First-principles data

Task: estimate the r²SCAN+rVV10 result for KSr2InBr6 (No. 146).
Answer: in-plane (ab) hole effective mass 7.8 mₑ and hole mass parallel to the c-axis 2.7 mₑ

Task: estimate the r²SCAN+rVV10 result for C8H4Br6 (No. 15).
Answer: m* of holes at 11° from the normal to (100) 2.5 mₑ, hole band mass in a direction inclined at 11° to [001] 4.6 mₑ and effective hole mass parallel to b 6.8 mₑ